Q: What does r2SCAN+rVV10 give for amorphous aluminum magnesium oxide (Mg/(Al+Mg) = 0.49) (remark: a learned potential made the glass)?
A: The vibrational entropy at 300 K is 1.76 k_B per atom and the zero-point energy is 83.4 meV/atom.

Q: What does DFT (r2SCAN) give for PdIrY<sub>2</sub>Si<sub>4</sub> in Amm2?
A: The energy above hull is 43 meV/atom, the cohesive energy is 5.70 eV/atom, the states at Fermi level is 0.32 per eV per atom, the unenhanced Sommerfeld coefficient is 6.08 mJ/(mol K²), the density is 6.81 g/cm³ and the formation energy with spin-orbit coupling is -0.929 eV/atom.